Calculated properties

crystal	space group	system	functional	remark	result
Ac4N2Te2S	C2/m	-	r2SCAN+rVV10	-	formation energy -2.0 eV per atom
SrWN$_{3}$	C2/m, no. 12	-	r²SCAN	-	elastic constant (C11) 108 GPa; elastic constant (C12) 80.2 GPa; elastic constant (C13) 63.0 GPa; elastic constant (C22) 229 GPa; elastic constant (C23) 100 GPa; elastic constant (C33) 179 GPa
Bi2 Cs2 Se6 U1	C2/m, #12	-	r2SCAN+rVV10	-	electron mass (at 5° from a) 23 m_e; electron mass (along b) 34 m_e
HfTiCN	I4$_{1}$md, no. 109	-	HSE	-	formation energy -1.4 eV per atom
Ni3PtCu3	P63/m	-	r²SCAN	-	magnetisation 0.30 T; spin polarisation at Fermi level -59 %
Mn$_{2}$Pd$_{3}$Ge	C2/m, no. 12	-	r²SCAN	-	volume 15 Å³ per atom
NbNiGa	F-43m	-	r²SCAN	-	formation energy -0.4 eV per atom
Sb$_{2}$(SO$_{4}$)$_{3}$	R$\bar{3}$c, no. 167	121Sb Mössbauer spectrum	r²SCAN	-	isomer shift against InSb (Sb) -7.56 mm/s; quadrupole coupling (Sb) 11.39 mm/s; field gradient Vzz (Sb) -26.0 ×10²¹ V/m²; field gradient's asymmetry (Sb) 0.00
ZrPtGe (001) [Pnma]/KLuS$_{2}$ (0001) [R$\bar{3}$m] interface	-	-	r2SCAN+rVV10	-	shortest distance across 3.52 Å; interface dipole 2.91 eV
Ge5Te6	R-3m	-	Boltzmann equation in r2SCAN+rVV10	-	share of the lattice thermal conductivity that is tunnelling between modes at 300 K by the Boltzmann equation in r2SCAN 16.90 %; mean width of the phonons, as a share of their frequency, in r2SCAN with dispersion forces at 300 K 2.5 %
C12H16CaCl2N4O4	C2/c	-	r2SCAN+rVV10	-	hole mass (at 12° from a) 15 m_e; hole mass (at 12° from the normal to the ab plane) 36 m_e
VMo$_{3}$N$_{4}$	P$\bar{3}$m1, no. 164	-	MACE-MPA-0 (machine-learned potential)	-	volume 10 Å³ per atom
V$_{3}$Ni$_{2}$Rh$_{3}$	Immm, no. 71	-	r²SCAN	-	electrons per atom (filled shells, V 3d) 3.8; band centre from the Fermi level (filled shells, V 3d) -2.36 eV; electrons per atom (filled shells, Ni 3d) 8.8; band centre from the Fermi level (filled shells, Ni 3d) -2.26 eV; electrons per atom (filled shells, Rh 4d) 8.3; band centre from the Fermi level (filled shells, Rh 4d) -3.40 eV
MgCrIn$_{5}$	P4/mmm, no. 123	-	r²SCAN	-	elastic constant (C11) 60.6 GPa; elastic constant (C12) 33.0 GPa; elastic constant (C13) 47.8 GPa; elastic constant (C33) 50.2 GPa; elastic constant (C44) 11.8 GPa; elastic constant (C66) 6.0 GPa
ZrSi2-type HfSi$_{2}$	-	-	r²SCAN	-	field gradient Vzz (Hf) 1.46 ×10²¹ V/m²; field gradient's asymmetry (Hf) 0.54; quadrupole coupling size (Hf) 119 MHz; highest NQR line (Hf) 24.8 MHz
Ca$_{3}$HfZr$_{2}$N$_{6}$	C2/m, no. 12	hafnium-site vacancy, in the growth that favours it most	r2SCAN with HSE06 band edges	further charges may be stable	formation energy with Fermi level at valence band top (charge +2) 4.98 eV; formation energy with Fermi level at valence band top (charge 0) 7.18 eV; formation energy with Fermi level at valence band top (charge -2) 9.13 eV; formation energy with Fermi level at valence band top (charge -4) 10.10 eV